GaInTe₂I₂ (P3m1, No. 156) by r2SCAN+rVV10 → volume of the conventional unit cell 222.4 Å³, number of atoms in the cell 6
AuCuCo2As2 (P-4m2) by PET-OMat-S (machine-learned potential) → volume of the conventional unit cell (Z = 1) 87.32 Å³
gadolinium thallium sulfide (GdTlS₂) (R3̄m, No. 166) by DFT-r2SCAN → volume of the conventional unit cell (hexagonal axes, 12 atoms) 321.1 Å³
indium aluminum nitride (InAlN₂) (P4̄m2, No. 115) by PET-MAD-S 1.6 (machine-learned potential) → volume of the conventional unit cell 51.09 Å³, number of formula units Z 1
intermetallic Ti₂TaAl₉ (C2/m, No. 12) by DFT-PBEsol → volume of the conventional unit cell 373.7 Å³, number of atoms in the cell 24
LiI (Fm-3m) by DFT-PBEsol → volume of the conventional unit cell 206.0 Å³, number of atoms in the cell 8, volume per atom 25.75 Å³
magnesium hafnium nitride (MgHf₄N₅) (C2/m, No. 12) by DFT-r2SCAN → volume of the conventional unit cell (Z = 2) 227.0 Å³
Pt₅GeP (P4/mmm, No. 123) by DFT-r2SCAN → volume of the conventional unit cell (7 atoms) 107.2 Å³
magnesium titanium carbide (MgTi₂C) (R3m, No. 160) by MACE-MPA-0 (machine-learned potential) → volume of the conventional unit cell (hexagonal axes) 180.4 Å³, number of formula units Z 3, volume per atom 15.03 Å³
intermetallic Co₂Al₅ (P6₃/mmc, No. 194) by DFT (LDA) → volume of the conventional unit cell 366.8 Å³, number of atoms in the cell 28
intermetallic Y₂NiIr₃ (R3̄m, No. 166) by DFT-r2SCAN → volume of the conventional unit cell (hexagonal axes, 18 atoms) 307.8 Å³
V₂CO (I4₁/amd, No. 141) by DFT-r2SCAN → volume of the conventional unit cell 146.3 Å³, number of atoms in the cell 16, volume per atom 9.144 Å³